- T′-type Ni₂La₃O₆: r²SCAN+U 50 K vibrational entropy 18 J/(mol K), 100 K vibrational entropy 69 J/(mol K), 200 K vibrational entropy 179 J/(mol K), 298 K vibrational entropy 266 J/(mol K), 600 K vibrational entropy 441 J/(mol K), 1000 K vibrational entropy 578 J/(mol K)
- Cr₂AgSe₄ (space group Fd-3m): DFT-r2SCAN 50 K vibrational entropy 29.4 J/(mol K), 100 K vibrational entropy 87.5 J/(mol K), 200 K vibrational entropy 182.7 J/(mol K), 298 K vibrational entropy 247.1 J/(mol K), 600 K vibrational entropy 365.4 J/(mol K), 1000 K vibrational entropy 454.3 J/(mol K)
- WNiMg₂O₆ (space group R3): r²SCAN+U 50 K vibrational entropy 7 J/(mol K), 100 K vibrational entropy 32 J/(mol K), 200 K vibrational entropy 102 J/(mol K), 298 K vibrational entropy 168 J/(mol K), 600 K vibrational entropy 316 J/(mol K), 1000 K vibrational entropy 436 J/(mol K)
- Cu₂Yb (space group Imma): DFT-r2SCAN 50 K vibrational entropy 17.4 J/(mol K), 100 K vibrational entropy 49.5 J/(mol K), 200 K vibrational entropy 94.8 J/(mol K), 298 K vibrational entropy 123.3 J/(mol K), 600 K vibrational entropy 174.6 J/(mol K), 1000 K vibrational entropy 212.7 J/(mol K)
- Li14P2O3N6 (space group P-3): DFT-r2SCAN 50 K vibrational entropy 2 J/(mol K), 100 K vibrational entropy 32 J/(mol K), 200 K vibrational entropy 152 J/(mol K), 298 K vibrational entropy 292 J/(mol K), 600 K vibrational entropy 635 J/(mol K), 1000 K vibrational entropy 930 J/(mol K)
- AlKAs₂O₇ (space group P-1): DFT-r2SCAN 50 K vibrational entropy 16 J/(mol K), 100 K vibrational entropy 56 J/(mol K), 200 K vibrational entropy 138 J/(mol K), 298 K vibrational entropy 208 J/(mol K), 600 K vibrational entropy 364 J/(mol K), 1000 K vibrational entropy 494 J/(mol K)
- Ho₂Te₄O₁₁ (space group C2/c): DFT-r2SCAN 50 K vibrational entropy 36 J/(mol K), 100 K vibrational entropy 116 J/(mol K), 200 K vibrational entropy 269 J/(mol K), 298 K vibrational entropy 391 J/(mol K), 600 K vibrational entropy 649 J/(mol K), 1000 K vibrational entropy 857 J/(mol K)
- ordered Mg₂Ge₀.₅Si₀.₅ (space group R-3m): DFT-r2SCAN 50 K vibrational entropy 3.9 J/(mol K), 100 K vibrational entropy 20.1 J/(mol K), 200 K vibrational entropy 54.9 J/(mol K), 298 K vibrational entropy 80.7 J/(mol K), 600 K vibrational entropy 130.5 J/(mol K), 1000 K vibrational entropy 168.3 J/(mol K)
- Ga₂ZnTe₂Se₂ (space group P1): r²SCAN+rVV10 50 K vibrational entropy 39.9 J/(mol K), 100 K vibrational entropy 105.0 J/(mol K), 200 K vibrational entropy 203.7 J/(mol K), 298 K vibrational entropy 268.1 J/(mol K), 600 K vibrational entropy 387.1 J/(mol K), 1000 K vibrational entropy 476.0 J/(mol K)
- RuHoBa₂O₆ (space group Fm-3m): DFT-r2SCAN 50 K vibrational entropy 22 J/(mol K), 100 K vibrational entropy 75 J/(mol K), 200 K vibrational entropy 173 J/(mol K), 298 K vibrational entropy 250 J/(mol K), 600 K vibrational entropy 406 J/(mol K), 1000 K vibrational entropy 529 J/(mol K)
- SrSn4(PO4)6 (space group R-3): DFT-r2SCAN 50 K vibrational entropy 49 J/(mol K), 100 K vibrational entropy 158 J/(mol K), 200 K vibrational entropy 388 J/(mol K), 298 K vibrational entropy 592 J/(mol K), 600 K vibrational entropy 1054 J/(mol K), 1000 K vibrational entropy 1460 J/(mol K)
- B2 InYb: DFT-r2SCAN 50 K vibrational entropy 22.0 J/(mol K), 100 K vibrational entropy 49.0 J/(mol K), 200 K vibrational entropy 81.4 J/(mol K), 298 K vibrational entropy 100.8 J/(mol K), 600 K vibrational entropy 135.4 J/(mol K), 1000 K vibrational entropy 160.8 J/(mol K)
- MoZr₂O₆ (space group P-1): r²SCAN+U 50 K vibrational entropy 5.4 J/(mol K), 100 K vibrational entropy 27.0 J/(mol K), 200 K vibrational entropy 90.0 J/(mol K), 298 K vibrational entropy 150.3 J/(mol K), 600 K vibrational entropy 283.5 J/(mol K), 1000 K vibrational entropy 392.4 J/(mol K)
- RuSmSi (space group P4/nmm): DFT-r2SCAN 50 K vibrational entropy 11.1 J/(mol K), 100 K vibrational entropy 33.3 J/(mol K), 200 K vibrational entropy 70.2 J/(mol K), 298 K vibrational entropy 96.3 J/(mol K), 600 K vibrational entropy 146.4 J/(mol K), 1000 K vibrational entropy 183.9 J/(mol K)
- Ti2Ni-type PdMg₂: DFT-r2SCAN 50 K vibrational entropy 9.3 J/(mol K), 100 K vibrational entropy 31.5 J/(mol K), 200 K vibrational entropy 69.9 J/(mol K), 298 K vibrational entropy 96.9 J/(mol K), 600 K vibrational entropy 147.0 J/(mol K), 1000 K vibrational entropy 184.8 J/(mol K)
- gunningite (ZnSO₄·H₂O): DFT-r2SCAN 50 K vibrational entropy 9.9 J/(mol K), 100 K vibrational entropy 36.9 J/(mol K), 200 K vibrational entropy 90.9 J/(mol K), 298 K vibrational entropy 135.9 J/(mol K), 600 K vibrational entropy 242.1 J/(mol K), 1000 K vibrational entropy 337.5 J/(mol K); vs expt.: standard entropy = 139 J/(mol K) for ZnSO4(H2O) (298 K)
- BiBaO₂Cl (space group Cmcm): DFT-r2SCAN 50 K vibrational entropy 23.5 J/(mol K), 100 K vibrational entropy 62.0 J/(mol K), 200 K vibrational entropy 120.5 J/(mol K), 298 K vibrational entropy 162.5 J/(mol K), 600 K vibrational entropy 243.5 J/(mol K), 1000 K vibrational entropy 306.0 J/(mol K)
- SnAg₂BaSe₄ (space group I222): r²SCAN+rVV10 50 K vibrational entropy 78.4 J/(mol K), 100 K vibrational entropy 169.6 J/(mol K), 200 K vibrational entropy 289.6 J/(mol K), 298 K vibrational entropy 365.6 J/(mol K), 600 K vibrational entropy 502.4 J/(mol K), 1000 K vibrational entropy 604.0 J/(mol K)
- ZnVSF5 (space group P-1): r²SCAN+U 50 K vibrational entropy 25.6 J/(mol K), 100 K vibrational entropy 69.6 J/(mol K), 200 K vibrational entropy 149.6 J/(mol K), 298 K vibrational entropy 211.2 J/(mol K), 600 K vibrational entropy 337.6 J/(mol K), 1000 K vibrational entropy 436.8 J/(mol K)
- K₃GeO₃NH₂ (space group P-1): DFT-r2SCAN 50 K vibrational entropy 23 J/(mol K), 100 K vibrational entropy 74 J/(mol K), 200 K vibrational entropy 161 J/(mol K), 298 K vibrational entropy 227 J/(mol K), 600 K vibrational entropy 363 J/(mol K), 1000 K vibrational entropy 475 J/(mol K)
- GeB₄O₇ (space group Pmn2₁): DFT-r2SCAN 50 K vibrational entropy 4 J/(mol K), 100 K vibrational entropy 19 J/(mol K), 200 K vibrational entropy 66 J/(mol K), 298 K vibrational entropy 116 J/(mol K), 600 K vibrational entropy 256 J/(mol K), 1000 K vibrational entropy 388 J/(mol K)
- LiTiO₅P (space group Pnma): DFT-r2SCAN 50 K vibrational entropy 4.0 J/(mol K), 100 K vibrational entropy 22.4 J/(mol K), 200 K vibrational entropy 73.6 J/(mol K), 298 K vibrational entropy 120.0 J/(mol K), 600 K vibrational entropy 228.8 J/(mol K), 1000 K vibrational entropy 322.4 J/(mol K)
- SrPdSn3 (space group I4mm): DFT-r2SCAN 50 K vibrational entropy 40.0 J/(mol K), 100 K vibrational entropy 99.0 J/(mol K), 200 K vibrational entropy 176.5 J/(mol K), 298 K vibrational entropy 224.5 J/(mol K), 600 K vibrational entropy 310.5 J/(mol K), 1000 K vibrational entropy 374.0 J/(mol K)
- BaGe₇P₁₂ (space group R-3): DFT-r2SCAN 50 K vibrational entropy 54 J/(mol K), 100 K vibrational entropy 164 J/(mol K), 200 K vibrational entropy 378 J/(mol K), 298 K vibrational entropy 540 J/(mol K), 600 K vibrational entropy 864 J/(mol K), 1000 K vibrational entropy 1114 J/(mol K)